La5B4N9 [Pbcm, no. 57] was studied in r²SCAN + SOC, where its undoped carriers of each sign (900 K) equals 2.3e+16 per cm³.

a CaF2(111) (Fm-3m)/ZrSe2(0001) (P-3m1) junction, fit 2 was studied in r²SCAN+rVV10 with HSE06 band edges, where its valence offset (film less substrate) equals -3.92 eV and its conduction offset (film less substrate) equals 4.73 eV.

Within DD-r²SCANH, silver niobium oxide [R-3c, no. 167] is found to have a theoretical band gap of 2.31 eV. Experimentally, AgNbO3 (phase not stated) has a band gap of 2.9 eV.

Within r2SCAN, Nb2Fe3Ru [P63/mmc, no. 194] is found to have a states at the Fermi level of 0.97 per eV per atom.